Simulation summary

| Formula | Symmetry | Case | Functional | Result |
|---|---|---|---|---|
| PdB2S4O16 | P-1 | - | r2SCAN+rVV10 shifted to the HSE06 gap | refractive index at long wavelengths 1.64; electronic permittivity 2.69; refractive index at 589 nm 1.65; birefringence at long wavelengths 0.067; birefringence at 589 nm 0.077; Abbe number 57 |
| Pd3GaBi2 | Cmc21 | - | r²SCAN | states at the Fermi level 0.26 per eV per atom |
| Hf2Ni9Sn | P4/mmm | - | r²SCAN | electrons per atom (filled shells, Sn 5p) 3.0; band centre from the Fermi level (filled shells, Sn 5p) -4.71 eV |
| ZnMoO4 | P2/c | - | r2SCAN+U | shear modulus 40 GPa; Young's modulus 110 GPa |
| In2GaP3 (indium gallium phosphide) | I-4m2 | biaxial ε∥ = -2.25%, (001) plane | r²SCAN | volume 23.3 Å³ per atom |
| MgIn2SiN4 | I-42m | biaxial ε∥ = +2.4%, (001) plane | GGA-PBEsol | hole mass (harmonic mean over directions) 0.843 m_e; energy relative to the unstrained cell 6.662 meV/atom; mean in-plane stress, positive in tension 3.419 GPa |
| intermetallic MgSc4Ir2Cu | R-3m | Cu(Ir)[0] defect, 32-atom supercell | GGA-PBEsol | density of states within about 0.4 eV of the Fermi level 0.676 states/eV per atom |
| AcPtBr (actinium platinum bromide) | P-3m1 | - | r2SCAN+rVV10 | field gradient Vzz (Ac) 0.182 ×10²¹ V/m²; field gradient's asymmetry (Ac) 0.06; field gradient Vzz (Br) -2.37 ×10²¹ V/m²; field gradient's asymmetry (Br) 0.00; quadrupole coupling size (Br) 17.7 MHz; highest NQR line (Br) 8.85 MHz |